When Ga$_{3}$InP$_{2}$As$_{2}$ [Pm] is calculated with DFT-r2SCAN, the enthalpy of formation is -0.42 eV per atom.
We ran DFT-r2SCAN on Zn$_{5}$Cu$_{6}$Mg [C2/m] and found that its enthalpy of formation is -0.10 eV per atom.
We ran PET-MAD-S 1.6 (machine-learned potential) on Al$_{2}$Cu$_{2}$PtIrHf$_{2}$ [P$\bar{4}$m2] and found that its enthalpy of formation is -0.73 eV per atom.
We ran DFT-r2SCAN on Nb$_{2}$BiO$_{6}$ [C2/m] and found that its enthalpy of formation is -2.41 eV per atom.
We ran MACE-MPA-0 (machine-learned potential) on CuLi$_{2}$AsS$_{4}$ [I$\bar{4}$2m] and found that its enthalpy of formation is -0.59 eV per atom.
When Li$_{3}$Rb$_{2}$I$_{5}$ [C2/m] is calculated with DFT-PBEsol, the enthalpy of formation is -1.48 eV per atom.
We ran DFT-r2SCAN on Ba$_{2}$Pt$_{4}$Ge$_{3}$Bi [P$\bar{4}$m2] and found that its enthalpy of formation is -0.74 eV per atom.
We ran DFT-r2SCAN on CdAl4As4S [R3m] and found that its enthalpy of formation is -0.68 eV per atom.
When La2ScPd4Sn3 [P-4m2] is calculated with DFT-r2SCAN, the enthalpy of formation is -0.89 eV per atom.
We ran r²SCAN+rVV10 on ThGa$_{2}$Cl$_{6}$ [P2$_{1}$/c] and found that its enthalpy of formation is -1.73 eV per atom.
When Bi$_{3}$InPt$_{4}$Ba$_{2}$ [P$\bar{4}$m2] is calculated with r²SCAN+rVV10, the enthalpy of formation is -0.70 eV per atom.
We ran DFT-r2SCAN on PdMoNb$_{2}$ [P4/mmm] and found that its enthalpy of formation is -0.15 eV per atom.
When Nb$_{3}$TaAs$_{2}$N$_{2}$ [Cm] is calculated with WC (remark: doubtful: it includes the strain energy of another functional's geometry), the enthalpy of formation is -0.76 eV per atom.
We ran DFT-HSE06 on ZrTeSe [P3m1] and found that its enthalpy of formation is -1.31 eV per atom.
When NbI$_{2}$Br$_{2}$ [Immm] is calculated with r²SCAN+rVV10, the enthalpy of formation is -0.83 eV per atom.
When Ga$_{2}$AlPBi$_{2}$ [Imm2] is calculated with PET-OMAD-S (machine-learned potential), the enthalpy of formation is -0.03 eV per atom.